DFT results

With DFT (r2SCAN), we obtain for cupric oxide in P4/mbm, No. 127 a volume of the unit cell (8 atoms) of 81.20 Å³ and a volume per atom of 10.15 Å³.